Calculated properties

Formula	Symmetry	Functional	Result
trigonal PbPaWO6	P-31c	r2SCAN	E_hull 150 meV per atom; cohesive energy of the solid 6.37 eV per atom; density 8.47 g/cc; formation energy with SOC -2.532 eV per atom
triclinic C16H19IO3S	P-1	r2SCAN+rVV10	E_hull 161 meV per atom; cohesive energy of the solid 4.71 eV per atom; density 1.82 g/cc; formation energy with SOC -0.189 eV per atom
monoclinic Ca2BiMnO6	P2_1/m	r2SCAN+U	E_hull 87 meV per atom; density 5.85 g/cc; formation energy with SOC -2.200 eV per atom
3R-zirconium dichloride	R3m	r2SCAN+rVV10	E_hull 0.0 meV per atom; cohesive energy of the solid 4.91 eV per atom; density 4.19 g/cc